Crystal, Symmetry, Case, Functional, Frequency below which heat is carried (50%) [cm-1], Frequency below which heat is carried (90%) [cm-1]
monoclinic Nd3Si2S8I, C2/c, temp. 300 K, DFT (r2SCAN), 33, 122
monoclinic SnTiO4, Cm, temp. 600 K, DFT (r2SCAN), 77, 213
orthorhombic RuCo, Pmma, temp. 300 K, DFT (r2SCAN), 150, 212
monoclinic CeLiO2, P21/c, temp. 300 K, r2SCAN+U, 54, 275
rhombohedral Ge2O3, R-3, temp. 600 K, r2SCAN+rVV10, 53, 125
La7Mo7O30, R-3, at 300 K, r2SCAN+U, 41, 154
HfVBr6, P-31m, at 300 K, r2SCAN+U+rVV10, 35, 73
tetragonal Bi2Sr3BaO, I4mm, temp. 300 K, r2SCAN+rVV10, 41, 114
SrTaF7, P21/m, at 300 K, DFT (r2SCAN), 51, 375
tetragonal SnMnZnCuSe4, I-4, temp. 300 K, r2SCAN+rVV10, 38, 114
α-Zn3P2O8, C2/c, temp. 600 K, DFT (r2SCAN), 48, 175
YbNbO4, C2/c, at 300 K, DFT (r2SCAN), 68, 301
tetragonal WCuBa2O6, I4/mmm, temp. 300 K, DFT (r2SCAN), 71, 312
trigonal TaZrBiO6, P-31c, temp. 300 K, DFT (r2SCAN), 131, 413
rhombohedral ThSc3Rb3Te8, R-3m, temp. 300 K, r2SCAN+rVV10, 37, 101
cubic MgLu2S4, Fd-3m, temp. 600 K, DFT (r2SCAN), 36, 84
tetragonal VLi2F6, P42/mnm, temp. 300 K, r2SCAN+U, 83, 262
Ba3Si6O12N2, P-3, at 600 K, DFT (r2SCAN), 79, 580
trigonal IrCoLaO6, P312, temp. 600 K, r2SCAN+U, 68, 270
tetragonal In2ZnGeN4, I-42m, temp. 600 K, DFT (r2SCAN), 70, 136
warwickite-type MgGaO4B, -, temp. 600 K, DFT (r2SCAN), 83, 315
YZnAsO, R-3m, at 300 K, DFT (r2SCAN), 53, 123
orthorhombic NaKTe, Pnma, temp. 300 K, r2SCAN+rVV10, 33, 70
monoclinic Er3NdS6, P21/m, temp. 600 K, DFT (r2SCAN), 43, 103